Computed values

[r2SCAN] Pd5PtAu6 (Immm): mean Bader charge (Pd) = 0.08 e, mean Bader charge (Pt) = -0.12 e, mean Bader charge (Au) = -0.05 e
[PBEsol] LiPdAu (Imma), 1 + 1 superlattice: volume = 17.5 Å³/atom
[r²SCAN with HSE06 band edges] ScNbO4 (Pnc2), scandium-on-niobium antisite defect (Sc_Nb) (remark: further charges may be stable): zero phonon line (electron capture at charge -1) = 3.57 eV
[LDA] MgTiIrGa (F-43m), uniaxial strain ∥ [111]: -1%: calculated band gap = 0.95 eV
[r²SCAN+rVV10] La3HfSe6 (Pnnm): nearest neighbours (Hf–Se) = 2.57 Å, nearest neighbours (La–Se) = 2.95 Å
[PBEsol+SOC] Co4CuAgAl4 (Pm): net magnetic moment = 0.30 μB/atom
[r2SCAN] γ2-Mn5Al8 (R3m): shear modulus = 68 GPa, Young's modulus = 163 GPa
[r²SCAN+SOC] Y3ScO6 (Ia-3): r2SCAN gap with the coupling = 4.32 eV
[r2SCAN] theta-Al2O3, vacancy–magnesium complex (V_O–Mg_Al): metastable transition level above valence band (+1/0) = 3.00 eV, metastable transition level above valence band (0/-1) = 2.76 eV
[r²SCAN+rVV10] C12H14CdN4O6 (P-1): formation energy = -0.42 eV/atom
[r2SCAN] Sc2Zn3Sn3 (Pmmm): interband ε2 (3 eV) = 13, interband ε2 (5 eV) = 8.5
[r²SCAN+rVV10] CrSeS (P63mc): volume = 18.6 Å³/atom
[r2SCAN] Y2AsN (P4/mmm), at 5 GPa: lowest optical phonon at the zone centre (negative if imaginary) = -172.6 cm⁻¹
[r²SCAN+rVV10] amorphous Si58N42 (2.800 g/cc) (remark: a learned potential made the glass): Young's modulus = 200.875 GPa, mean coordination = 3.590, mean bond length = 1.928 Å, formation energy = -0.645 eV/atom, pressure = -0.009 GPa
[r2SCAN] PbMgOsO6 (P312): wavelength (dip in reflectance) = 580 nm, reflectance (dip in reflectance) = 26 %
[r2SCAN] WIr2 (Pnma): formation energy = -0.37 eV/atom
[r²SCAN+rVV10 shifted to the HSE06 gap] C7H12N4O3S (P21): onset of direct absorption at 1 per μm = 4.39 eV, calculated onset above band gap = 0.17 eV, onset of direct absorption at 10 per μm = 4.60 eV, direct absorption at 589 nm = 0.00 per μm, efficiency of an ideal solar cell 0.5 μm thick by direct absorption = 0.0 %
[r2SCAN] K2CuRhCl6 (Fm-3m): electrons per atom (filled shells, K 3p) = 6.0, band centre from the valence band top (filled shells, K 3p) = -12.64 eV, electrons per atom (filled shells, Cu 3d) = 9.7, band centre from the valence band top (filled shells, Cu 3d) = -1.03 eV, electrons per atom (filled shells, Rh 4d) = 7.7, band centre from the valence band top (filled shells, Rh 4d) = -1.93 eV
[PET-OMAD-S (machine-learned potential)] Al3AsSb2 (P3m1): lowest optical phonon at the zone centre (negative if imaginary) = 45.12 cm⁻¹, mean lattice thermal conductivity at 300 K = 27.45 W/(m K), lattice thermal conductivity across the c axis at 300 K = 29.13 W/(m K), lattice thermal conductivity along the c axis at 300 K = 24.09 W/(m K), mean lattice thermal conductivity at 300 K with a single isotope of each element = 27.85 W/(m K)
[r²SCAN+rVV10] CaAu2GeSe2S2 (C2) (remark: has imaginary modes): most imaginary phonon frequency = -58 cm-1, highest phonon frequency = 377 cm-1, highest longitudinal phonon frequency at gamma = 374 cm-1
[r2SCAN] LaAgSi2 (P21/m): plasma frequency = 2.79 eV, rms Fermi velocity = 4.34 ×10⁵ m/s, resistivity times mean free path = 30.1 ×10⁻¹⁶ Ω m², lowest plasma frequency = 1.88 eV, highest plasma frequency = 3.80 eV, resistivity times mean free path along best axis = 17.7 ×10⁻¹⁶ Ω m²
[r²SCAN+rVV10] BaPbMnSe3 (Cmcm): largest spin moment within a sphere = 4.20 μB
[r²SCAN with HSE06 band edges] orthorhombic Y2W3O12, oxygen self-interstitial (O_i): zero phonon line (hole capture at charge -1) = 3.43 eV, relaxation energy (hole capture at charge -1) = 2.40 eV, mean phonon energy (hole capture at charge -1) = 34 meV, lower bound on the Huang Rhys factor (hole capture at charge -1) = 70.3, classical barrier to nonradiative capture (hole capture at charge -1) = 0.11 eV, emission peak if radiative (hole capture at charge -1) = 1.02 eV
[r2SCAN] NaAlAsH (P63mc): distance to the next valence band = 0.00 eV